Q: What does r2SCAN give for Ag₂Cr₂SbS₆ (space group C2/m)?
A: The unit cell volume (22 atoms) is 499.8 Å³.

Q: What does PBE give for Rh₄NiCuS₈ (space group F4̄3m)?
A: The volume of the unit cell is 940.5 Å³ and the number of formula units Z is 4.

Task: estimate the r2SCAN result for In₆K (space group Pm3̄m).
Answer: volume of the conventional unit cell (Z = 1) 327.0 Å³

Task: estimate the r²SCAN+U result for Al₇CrO₁₄H₄ (space group P2₁).
Answer: cell volume V (Z = 2) 402.0 Å³

Task: estimate the PET-OMat-S (machine-learned potential) result for Al₅In₂As₄Sb₃ (space group R3m).
Answer: conventional cell volume (hexagonal axes) 1173 Å³ and number of formula units Z 3

Task: estimate the PBEsol result for Al₂PdMn (space group P4/mmm).
Answer: cell volume V (4 atoms) 53.64 Å³ and volume per atom 13.41 Å³

Q: What does HSE06 give for Al₃P₂Sb (space group Cm)?
A: The unit cell volume (Z = 4) is 556.1 Å³ and the volume per atom is 23.17 Å³.

Q: What does r²SCAN+rVV10 give for vacancy-ordered double perovskite cesium hexachlorotechnetate?
A: The volume of the conventional unit cell is 1049 Å³ and the number of formula units Z is 4.

Q: What does PBEsol give for Sn₆GeSi₃ (space group R3m)?
A: The conventional cell volume (hexagonal axes) is 861.8 Å³ and the number of formula units Z is 3.

Q: What does optB88-vdW give for SnTeH2 (space group R-3m)?
A: The volume of the unit cell (hexagonal axes) is 409.5 Å³ and the number of formula units Z is 6.

Q: What does PBE give for SnSe₂ (tin diselenide) (space group Fd3̄m)?
A: The unit cell volume is 1353 Å³ and the number of atoms in the cell is 48.

Task: estimate the HSE06 result for Hf7O10F8 (space group P2/m).
Answer: volume of the unit cell (25 atoms) 343.0 Å³